GdN in Fm-3m, No. 225 was studied in r²SCAN, where its Im ε_inter at ħω = 0.5 eV equals 6.9, its Im ε_inter at ħω = 0.75 eV equals 6.7, its Im ε_inter at ħω = 1 eV equals 5.6, its Im ε_inter at ħω = 1.25 eV equals 4.9, its Im ε_inter at ħω = 1.5 eV equals 5.6 and its Im ε_inter at ħω = 2 eV equals 5.5.
Within r²SCAN, Sc3NbRh4 in P4/mmm, No. 123 is found to have an Im ε_inter at ħω = 0.5 eV of 79, an Im ε_inter at ħω = 0.75 eV of 61, an Im ε_inter at ħω = 1 eV of 30, an Im ε_inter at ħω = 1.25 eV of 31, an Im ε_inter at ħω = 1.5 eV of 26 and an Im ε_inter at ħω = 2 eV of 15.
Within r²SCAN, CaPt2Ga5 in Immm, No. 71 is found to have an Im ε_inter at ħω = 0.5 eV of 31, an Im ε_inter at ħω = 0.75 eV of 32, an Im ε_inter at ħω = 1 eV of 33, an Im ε_inter at ħω = 1.25 eV of 35, an Im ε_inter at ħω = 1.5 eV of 35 and an Im ε_inter at ħω = 2 eV of 25.
SrLaPt8B2 in P6/mmm was studied in r²SCAN, where its Im ε_inter at ħω = 0.5 eV equals 46, its Im ε_inter at ħω = 0.75 eV equals 30, its Im ε_inter at ħω = 1 eV equals 37, its Im ε_inter at ħω = 1.25 eV equals 42, its Im ε_inter at ħω = 1.5 eV equals 30 and its Im ε_inter at ħω = 2 eV equals 24.
Mg5Au6 in Immm, No. 71 was studied in r²SCAN, where its Im ε_inter at ħω = 3 eV equals 3.4 and its Im ε_inter at ħω = 5 eV equals 2.7.
Within r²SCAN, Mn2Ni in I41/amd, No. 141 is found to have an Im ε_inter at ħω = 3 eV of 21 and an Im ε_inter at ħω = 5 eV of 6.9.
Within r²SCAN, Sr2PtGe3 in Pmm2, No. 25 is found to have an Im ε_inter at ħω = 0.5 eV of 20, an Im ε_inter at ħω = 0.75 eV of 20, an Im ε_inter at ħω = 1 eV of 18, an Im ε_inter at ħω = 1.25 eV of 15, an Im ε_inter at ħω = 1.5 eV of 15 and an Im ε_inter at ħω = 2 eV of 17.
TiPt4In in Cmcm, No. 63 was studied in r²SCAN, where its Im ε_inter at ħω = 0.5 eV equals 30, its Im ε_inter at ħω = 0.75 eV equals 31, its Im ε_inter at ħω = 1 eV equals 35, its Im ε_inter at ħω = 1.25 eV equals 39, its Im ε_inter at ħω = 1.5 eV equals 37 and its Im ε_inter at ħω = 2 eV equals 33.
Within r²SCAN, Sr2InGa3 in Fmmm is found to have an Im ε_inter at ħω = 3 eV of 15 and an Im ε_inter at ħω = 5 eV of 5.7.
Within r²SCAN, CaSc2Zn6 in P6/mmm, No. 191 is found to have an Im ε_inter at ħω = 3 eV of 7.9 and an Im ε_inter at ħω = 5 eV of 8.2.
Within r²SCAN, Hf3Rh4Ag in R-3m, No. 166 is found to have an Im ε_inter at ħω = 0.5 eV of 44, an Im ε_inter at ħω = 0.75 eV of 29, an Im ε_inter at ħω = 1 eV of 23, an Im ε_inter at ħω = 1.25 eV of 24, an Im ε_inter at ħω = 1.5 eV of 19 and an Im ε_inter at ħω = 2 eV of 13.
SrRu2Zn2B in P4/mmm, No. 123 was studied in r²SCAN, where its Im ε_inter at ħω = 3 eV equals 11 and its Im ε_inter at ħω = 5 eV equals 4.3.
CaGa4 in I4/mmm, No. 139 was studied in r²SCAN, where its Im ε_inter at ħω = 3 eV equals 23 and its Im ε_inter at ħω = 5 eV equals 5.5.
Within r²SCAN, YCuIn in P-62m, No. 189 is found to have an Im ε_inter at ħω = 0.5 eV of 24, an Im ε_inter at ħω = 0.75 eV of 44, an Im ε_inter at ħω = 1 eV of 35, an Im ε_inter at ħω = 1.25 eV of 31, an Im ε_inter at ħω = 1.5 eV of 28 and an Im ε_inter at ħω = 2 eV of 17.
HfNb2Re3 in P4/mmm, No. 123 was studied in r²SCAN, where its Im ε_inter at ħω = 3 eV equals 22 and its Im ε_inter at ħω = 5 eV equals 18.
Within r²SCAN, MgAl2Ge2 in P-3m1, No. 164 is found to have an Im ε_inter at ħω = 0.5 eV of 1.2, an Im ε_inter at ħω = 0.75 eV of 0.45, an Im ε_inter at ħω = 1 eV of 0.33, an Im ε_inter at ħω = 1.25 eV of 0.41, an Im ε_inter at ħω = 1.5 eV of 1.4 and an Im ε_inter at ħω = 2 eV of 7.3.